First-principles data

formula  space group  system  method  remark  result
monoclinic Mg$_{3}$Zn$_{3}$S$_{2}$Se$_{2}$Te$_{2}$  C2  -  r2SCAN+SOC  -  volume 25.3 Å^3/atom
Ag3CuRh2O6  C2/m  -  HSE06  -  calculated E$_{gap}$ 0.90 eV
W3Si5C8  Cm  neutral W vacancy (site 2 of 3), 32-atom cell  optPBE-vdW  doubtful: the average over energy may be far from the value at the Fermi level itself, and can even change the other way  electronic DOS in a window of about ±0.4 eV centered on the Fermi energy 0.192 states/eV per atom
triclinic Cu$_{9}$V$_{4}$O$_{18}$Cl$_{2}$  P$\bar{1}$  -  r2SCAN  -  elastic constant C$_{44}$ 45.4 GPa; elastic constant C$_{55}$ 27.0 GPa; elastic constant C$_{66}$ 36.4 GPa; elastic constant C$_{14}$ -11.3 GPa; elastic constant C$_{15}$ 4.5 GPa; elastic constant C$_{16}$ -16.6 GPa
orthorhombic Sn$_{2}$Ge$_{5}$C  Cmm2  +0.8% biaxial strain in the (100) plane  HSE06  -  electronic DOS in a window of about ±0.2 eV centered on the Fermi energy 0.074 states/eV per atom; E(ε) − E(0) 1.455 meV atom⁻¹; mean in-plane stress (negative in compression) 1.270 GPa
rhombohedral HfNbGe$_{2}$  R$\bar{3}$m  -  HSE06  -  electronic DOS in a window of about ±0.2 eV centered on the Fermi energy 0.453 states/eV per atom; average electron speed at the Fermi level 4.834 10⁵ m/s
orthorhombic In$_{2}$SnO$_{5}$  Cmcm  Al$_\text{Sn}$  r2SCAN with HSE06 band edges  further charges may be stable  (+1/0) charge transition level above the VBM 1.22 eV; (+1/0) charge transition level below the CBM 1.70 eV; (0/-1) charge transition level above the VBM 1.41 eV; (0/-1) charge transition level below the CBM 1.51 eV
β-ZnP$_{2}$  -  -  r2SCAN  -  average on-site IFC (Zn) 119 N/m; average on-site IFC (P) 215 N/m
Ia-3 La2O3(110) on I4mm BaSrTi2O6(100) [perovskite (110)]  -  -  r2SCAN+rVV10 with HSE06 band edges  -  VBO (La$_{2}$O$_{3}$ relative to BaSrTi$_{2}$O$_{6}$) -0.16 eV; CBO (La$_{2}$O$_{3}$ relative to BaSrTi$_{2}$O$_{6}$) 1.45 eV
tetragonal Ta$_{2}$NbAu  P4/mmm  -  HSE06  -  calculated E$_{gap}$ 0.00 eV
tetragonal MgLaCu$_{2}$Al  I$\bar{4}$m2  Sr$_\text{La}$, 1 in 5  r2SCAN  -  lattice parameter along the a axis 4.201 Å; cell length c 11.26 Å; ⟨d⟩ from the doped site to its 16 NNs 3.383 Å; change in cell volume per atom 0.459 %
tetragonal La$_{2}$PdAl  P4/mmm  -  r2SCAN  doubtful: it relaxed to a cell whose proportions differ from the given one's by over 8%  lowest zone-center optical phonon frequency (negative if imaginary) -47.16 1/cm
Hg$_{0.5}$Zn$_{0.3125}$Mg$_{0.1875}$Te/Zn$_{0.1875}$Cd$_{0.0625}$Mg$_{0.75}$Te heterostructure, coherently strained to (001)-oriented CdTe  -  -  HSE06+SOC  -  CBO (Zn$_{0.1875}$Cd$_{0.0625}$Mg$_{0.75}$Te relative to Hg$_{0.5}$Zn$_{0.3125}$Mg$_{0.1875}$Te) 1.077 eV; VBO (Hg$_{0.5}$Zn$_{0.3125}$Mg$_{0.1875}$Te relative to Zn$_{0.1875}$Cd$_{0.0625}$Mg$_{0.75}$Te) 0.661 eV; calculated band gap of Hg$_{0.5}$Zn$_{0.3125}$Mg$_{0.1875}$Te 0.722 eV; calculated band gap of Zn$_{0.1875}$Cd$_{0.0625}$Mg$_{0.75}$Te 2.460 eV
monoclinic Ga$_{2}$Te$_{2}$S  Cc  -  HSE06  -  calculated minimum vertical gap between the valence and conduction bands 1.74 eV; calculated energy gap including spin-orbit interaction 1.60 eV; calculated direct band gap with SOC 1.61 eV
trigonal Sc$_{6}$C  P$\bar{3}$1m  -  HISS  -  incompressibility 59 GPa
monoclinic PbTaF$_{7}$  P2$_{1}$/m  -  r2SCAN  -  one-dimensional rms displacement of Pb atoms at 0 K 0.038 Å; one-dimensional rms displacement of Ta atoms at 0 K 0.031 Å; one-dimensional rms displacement of F atoms at 0 K 0.068 Å
monoclinic Rb$_{2}$AuCuSe$_{2}$  C2/m  -  LDA  -  aggregate shear-wave velocity V$_{S}$ 1.131 km/s; elastic Debye temperature θ$_{D}$ 120.7 K
Ge  -  P migration by the interstitial mechanism, diamond-cubic, charge +1  RPA+ on r2SCAN's orbitals  -  E$_{mig}$ for diffusion in three dimensions 0.34 eV
cubic AgZn$_{2}$  Fd$\bar{3}$m  -  r2SCAN  -  DOS at the Fermi level 0.18 per eV per atom
monoclinic Ba$_{3}$In$_{2}$(PO$_{4}$)$_{4}$  P2$_{1}$/c  CB electrons  r2SCAN+SOC  -  Seebeck coefficient at 300 K and a carrier concentration of 1e+18 cm⁻³ -409 μV/K; Seebeck coefficient at 300 K and a carrier concentration of 1e+19 cm⁻³ -217 μV/K; Seebeck coefficient at 300 K and a carrier concentration of 1e+20 cm⁻³ -70 μV/K
melt-quenched amorphous O$_{66.67}$Si$_{33.33}$  -  Ta$_\text{Si}$  HSE06  this method missed its lab check; a learned potential made the glass; HSE06 spreads holes too much in silica  standard deviation over sites of the vertical charge transition level above the VBM, charge +1 to 0 0.21 eV; standard deviation over sites of the vertical charge transition level above the VBM, charge 0 to +1 0.23 eV; standard deviation over sites of the vertical charge transition level above the VBM, charge -1 to 0 1.24 eV
monoclinic Se$_{2}$Br  C2/m  -  HSE06  -  calculated minimum vertical gap between the valence and conduction bands 1.67 eV; calculated energy gap including spin-orbit interaction 1.26 eV
rhombohedral Si$_{6}$B$_{7}$P$_{7}$H$_{36}$  R3  -  r2SCAN  -  calculated minimum vertical gap between the valence and conduction bands 4.75 eV
tetragonal BaScTi$_{2}$O$_{6}$  P4/mmm  on the lattice of BaLaTi2O6  rSCAN  -  electronic DOS in a window of about ±0.2 eV centered on the Fermi energy 0.443 states/eV per atom